formula & symmetry & theory & result \\
\hline
CFe$_2$GaSc & Cmcm & r²SCAN & mean Bader charge on scandium atoms 1.72 e; mean Bader charge on iron atoms 0.14 e; mean Bader charge on gallium atoms -0.44 e; mean Bader charge on carbon atoms -1.56 e \\
Na$_3$Te$_6$Th$_2$Tl & C2/m & r2SCAN+rVV10 & mean Bader charge on sodium atoms 0.86 e; mean Bader charge on thallium atoms 0.42 e; mean Bader charge on thorium atoms 2.04 e; mean Bader charge on tellurium atoms -1.18 e \\
As$_2$P$_3$TeY$_6$ & C2/m & r²SCAN & mean Bader charge on yttrium atoms 1.82 e; mean Bader charge on arsenic atoms -1.86 e; mean Bader charge on phosphorus atoms -1.94 e; mean Bader charge on tellurium atoms -1.39 e \\
Pt$_6$YZr & P4/mmm & r²SCAN & mean Bader charge on yttrium atoms 1.80 e; mean Bader charge on zirconium atoms 1.96 e; mean Bader charge on platinum atoms -0.63 e \\
Cs4PbGe3Cl12 & Im-3m & r2SCAN+rVV10 & mean Bader charge on cesium atoms 0.89 e; mean Bader charge on lead atoms 1.29 e; mean Bader charge on germanium atoms 1.18 e; mean Bader charge on chlorine atoms -0.70 e \\
CoGaSn2Te & P4/mmm & r²SCAN & mean Bader charge on cobalt atoms -0.55 e; mean Bader charge on gallium atoms 0.34 e; mean Bader charge on tin atoms 0.52 e; mean Bader charge on tellurium atoms -0.84 e \\
H$_6$NO$_4$P & I-42d & r²SCAN & mean Bader charge on nitrogen atoms -1.19 e; mean Bader charge on hydrogen atoms 0.56 e; mean Bader charge on phosphorus atoms 3.88 e; mean Bader charge on oxygen atoms -1.52 e \\
Ba4WN4Cl2 & P21/m & r2SCAN+rVV10 & mean Bader charge on barium atoms 1.47 e; mean Bader charge on tungsten atoms 2.25 e; mean Bader charge on nitrogen atoms -1.62 e; mean Bader charge on chlorine atoms -0.84 e \\
CuS$_3$SeSn$_2$ & R-3m & r²SCAN & mean Bader charge on copper atoms 0.58 e; mean Bader charge on tin atoms 1.41 e; mean Bader charge on selenium atoms -0.72 e; mean Bader charge on sulfur atoms -0.89 e \\
S$_4$TiZr$_2$ & C2/m & r²SCAN & mean Bader charge on zirconium atoms 1.86 e; mean Bader charge on titanium atoms 1.53 e; mean Bader charge on sulfur atoms -1.31 e \\
Eu$_2$Mo$_4$O$_{15}$ & P-1 & r²SCAN & mean Bader charge on europium atoms 2.24 e; mean Bader charge on molybdenum atoms 2.78 e; mean Bader charge on oxygen atoms -1.04 e \\
F$_2$In & C2/m & r²SCAN & mean Bader charge on indium atoms 1.55 e; mean Bader charge on fluorine atoms -0.78 e \\
CaLaPd2Pt6B2 & P6/mmm & r²SCAN & mean Bader charge on calcium atoms 1.46 e; mean Bader charge on lanthanum atoms 1.74 e; mean Bader charge on palladium atoms -0.29 e; mean Bader charge on platinum atoms -0.56 e; mean Bader charge on boron atoms 0.37 e \\
CoCrFeO$_4$ & P4$_1$ & r2SCAN+U & mean Bader charge on cobalt atoms 1.40 e; mean Bader charge on iron atoms 1.81 e; mean Bader charge on chromium atoms 1.88 e; mean Bader charge on oxygen atoms -1.27 e \\
SiOF2 & P21 & r2SCAN+rVV10 & mean Bader charge on silicon atoms 3.38 e; mean Bader charge on oxygen atoms -1.66 e; mean Bader charge on fluorine atoms -0.86 e \\
C$_{19}$H$_{15}$FeNO$_3$ & P-1 & r2SCAN+rVV10 & mean Bader charge on nitrogen atoms 0.36 e; mean Bader charge on hydrogen atoms 0.09 e; mean Bader charge on iron atoms 0.84 e; mean Bader charge on carbon atoms -0.02 e; mean Bader charge on oxygen atoms -0.74 e \\